compound, space group, theory, result
Ti4In2BO, "P-3m1, no. 164", MACE-MPA-0 (machine-learned potential), unit cell volume (Z = 1) 122.0 Å³
potassium dichloroiodate(I), "P63/mmc, no. 194", MACE-MPA-0 (machine-learned potential), unit cell volume 351.4 Å³; number of formula units Z 2
FeMoAs2, Pmn21, PET-OMat-S (machine-learned potential), unit cell volume (Z = 2) 124.1 Å³
Ba2ZrSnO6, "P4/mmm, no. 123", AM05, unit cell volume (10 atoms) 145.3 Å³
ZrNiPdSi2, "I-4m2, no. 119", r2SCAN+rVV10, unit cell volume (10 atoms) 145.9 Å³; volume per atom 14.59 Å³
W3Ge2Si4, "C2/m, no. 12", GGA-PBEsol, unit cell volume (Z = 2) 249.7 Å³
palmierite-type barium orthovanadate, -, vdW-DF2, unit cell volume (hexagonal axes) 665.0 Å³; number of atoms in the cell 39
BaPd5Bi2, "Immm, no. 71", r²SCAN, unit cell volume (16 atoms) 352.2 Å³
Pt2GaB2, "P-3m1, no. 164", r²SCAN, unit cell volume 63.40 Å³; number of atoms in the cell 5; volume per atom 12.68 Å³
TlCrICl2, P4mm, r²SCAN, unit cell volume (Z = 1) 142.6 Å³; volume per atom 28.51 Å³
Ga8SnGeO16, "P-1, no. 2", GFN1-xTB (tight binding), unit cell volume 299.7 Å³; number of formula units Z 1
rock-salt vanadium monocarbide, "Fm-3m, no. 225", PET-MAD-S 1.6 (machine-learned potential), unit cell volume (Z = 4) 71.18 Å³; volume per atom 8.898 Å³
MoRuIrO6, "P-3m1, no. 164", MACE-MPA-0 (machine-learned potential), unit cell volume (18 atoms) 182.6 Å³
BaAg2SiS3Se, Cmc21, r²SCAN, unit cell volume (32 atoms) 763.5 Å³; volume per atom 23.86 Å³
InGa5As5Sb, P3m1, GFN1-xTB (tight binding), unit cell volume (Z = 1) 300.1 Å³
RuNiCu, "I4mm, no. 107", optB88-vdW, unit cell volume (Z = 2) 74.06 Å³; volume per atom 12.34 Å³
Ca2Fe3IrSi4, P1, r²SCAN, unit cell volume (10 atoms) 160.5 Å³
GeSi3O8, "C2, no. 5", SevenNet-l3i5 (machine-learned potential), unit cell volume 370.3 Å³; number of atoms in the cell 24
Pd2AgGa2, P-3m1, r²SCAN, unit cell volume (Z = 1) 84.97 Å³
Ga5PAs4, "I-4m2, no. 119", r²SCAN, unit cell volume 444.5 Å³; number of atoms in the cell 20
lithium monophosphide, "P21/c, no. 14", r²SCAN, unit cell volume 250.6 Å³; number of formula units Z 8
MgHg2F4, "I4mm, no. 107", r2SCAN+rVV10, unit cell volume (14 atoms) 252.1 Å³
Ti2PtPd3, "Pmm2, no. 25", GGA-PBEsol, unit cell volume 88.85 Å³; number of atoms in the cell 6; volume per atom 14.81 Å³
LiPt2, "Fd-3m, no. 227", LDA, unit cell volume (24 atoms) 387.8 Å³
La2NiCuGe2, "P-6m2, no. 187", TM, unit cell volume (Z = 1) 126.7 Å³
Y2ScAlO6, C2/m, LDA, unit cell volume (20 atoms) 217.5 Å³
In6N2AsPSb2, Cm, r²SCAN, unit cell volume (Z = 2) 607.3 Å³
Nb3WC4, Pm-3m, r²SCAN, unit cell volume 88.00 Å³; number of atoms in the cell 8
Ga2Al2NSb3, R3m, PET-OMat-S (machine-learned potential), unit cell volume (hexagonal axes) 609.3 Å³; number of atoms in the cell 24
wurtzite CdSe, P63mc, Stillinger-Weber (force field), unit cell volume 110.7 Å³; number of atoms in the cell 4; volume per atom 27.68 Å³
FeLa2BiO6, "R-3, no. 148", r²SCAN, unit cell volume (hexagonal axes) 434.7 Å³; number of formula units Z 3
Y2Ni4InGa3, "P-4m2, no. 115", r²SCAN, unit cell volume 167.6 Å³; number of formula units Z 1